| Crystal | Symmetry | Method | Bulk modulus [GPa] |
|---|---|---|---|
| Rb2Sb4S7 | P21/c | r2SCAN+rVV10 | 22 |
| LaZnSn2 | P4/nmm | r2SCAN | 59 |